Simulation summary

compound & space group & case & method & remark & result \\
\hline
Al2HfZn3 & P4/mmm & - & PET-MAD-S 1.6 (machine-learned potential) & - & wavenumber of the lowest-lying optical phonon at the Brillouin zone centre (negative if imaginary) 103.5 1/cm \\
rhombohedral N$_2$TaY(10$\bar{1}$0) surface & R$\bar{3}$m & 3.7 Å film & PBEsol & - & E$_{surf}$ 2.32 J/m² \\
monoclinic BiK$_2$ScTe$_4$ & P2/m & - & r²SCAN+rVV10 & - & energy above the ground-state hull 8 meV atom⁻¹; cohesive energy 3.43 eV atom⁻¹; density 5.10 g/cc; SOC-corrected formation energy -1.061 eV atom⁻¹ \\
triclinic C$_4$H$_{10}$O & P1 & at 1.5 GPa & HSE06+D3(BJ) & doubtful: the cell isn't fully relaxed & calculated energy gap 7.85 eV \\